First-principles data

r²SCAN gives TiGeSi (C2/c) a unit-cell volume (12 atoms) of 178.8 Å³.
r²SCAN gives IrPd<sub>12</sub>Pt<sub>12</sub>Cu<sub>7</sub> (Pm-3m) a unit-cell volume of 458.6 Å³ and a number of formula units Z of 1.
r²SCAN gives MnPt4CoNi3 (Imm2) a unit-cell volume (18 atoms) of 239.1 Å³ and a volume per atom of 13.29 Å³.
PET-OMat-S (machine-learned potential) predicts that YbHg (Pm-3m) has a unit-cell volume of 48.94 Å³ and a number of formula units Z of 1.
TM predicts that Ga<sub>3</sub>B<sub>3</sub>As<sub>4</sub>Sb<sub>2</sub> (P3m1) has a unit-cell volume of 232.9 Å³ and a number of atoms in the cell of 12.
r²SCAN gives TaW5Mo2 (I4/mmm) a unit-cell volume of 256.7 Å³, a number of atoms in the cell of 16 and a volume per atom of 16.05 Å³.
r²SCAN gives Mn<sub>6</sub>Co<sub>5</sub>Pt (Immm) a unit-cell volume (Z = 2) of 290.6 Å³.
GGA-PBE predicts that CsNbRh<sub>5</sub>As<sub>2</sub> (P4/mmm) has a unit-cell volume (Z = 1) of 180.2 Å³.